| formula | space group | system | experiment | method | remark | result |
|---|---|---|---|---|---|---|
| CaAl2Te4 | P4/nbm | - | - | WC | - | volume 30.2 Å³/atom |
| BaMg5Sn2 | Immm | - | - | DFT-r2SCAN | metallic, and in good metals electrons carry most of the heat | electronic thermal conductivity by Wiedemann Franz at 300 K 10 W/(m K); bulk over shear modulus 1.29; longitudinal sound speed 4.63 km/s; transverse sound speed 2.86 km/s; mean sound speed 3.15 km/s; Debye temperature 311 K; minimum lattice thermal conductivity 0.63 W/(m K) |
| potassium hexafluoropalladate(IV) (K2PdF6) | P-3m1 | - | - | DFT-r2SCAN | - | strongest infrared line 587 cm-1; strongest infrared line's intensity 708 km/mol; total infrared intensity 1370 km/mol; highest polar longitudinal frequency 634 cm-1 |
| Sc4Mo2AsTe | Cmmm | - | - | DFT-PBEsol | - | lowest optical phonon at the zone centre (negative if imaginary) -119.0 cm⁻¹ |
| Mg14ZnMnO16 | Pmmm | - | - | r²SCAN+U | - | elastic constant (C44) 144 GPa; elastic constant (C55) 144 GPa; elastic constant (C66) 145 GPa |
| Y8CN3S4 | R-3m | - | - | DFT-r2SCAN | metallic, and in good metals electrons carry most of the heat | bulk over shear modulus 1.46; longitudinal sound speed 6.73 km/s; transverse sound speed 4.03 km/s; mean sound speed 4.46 km/s; Debye temperature 506 K; minimum lattice thermal conductivity 1.2 W/(m K) |
| rosiaite (lead metaantimonate) | - | hole-type charge carriers | - | HSE06 + spin-orbit coupling | - | Seebeck coefficient at 600 K (doping 1e+18 per cm³) 599 μV/K; Seebeck coefficient at 600 K (doping 1e+19 per cm³) 402 μV/K; Seebeck coefficient at 600 K (doping 1e+20 per cm³) 214 μV/K; Seebeck coefficient at 600 K (doping 1e+21 per cm³) 88 μV/K |
| BaAg2SnSeS3 | P1 | - | - | r²SCAN+rVV10 | without LO-TO splitting | highest zone-center phonon frequency 349 cm-1 |
| MnTe | F-43m | -0.75% biaxial strain in the (111) plane | unstrained MnTe (NiAs type, P63/mmc): ordered moment = 5 μB (for Mn) | MS-PBEl | - | largest spin moment on one atom 4.447 μB |
| MgAg2Zn3 | C2/m | - | - | DFT-r2SCAN | - | resistivity times mean free path along worst axis 11.8 ×10⁻¹⁶ Ω m² |
| monoclinic NaSbS2 | C2/c | - | - | DFT-r2SCAN | - | mean electron effective mass 0.44 m_e |
| Y3Ni4Zn2 | Amm2 | - | - | DFT-r2SCAN | - | electrons per atom (filled shells, Y 4d) 2.4; band centre from the Fermi level (filled shells, Y 4d) -2.28 eV; electrons per atom (filled shells, Ni 3d) 8.9; band centre from the Fermi level (filled shells, Ni 3d) -1.80 eV; electrons per atom (filled shells, Zn 3d) 9.9; band centre from the Fermi level (filled shells, Zn 3d) -7.29 eV |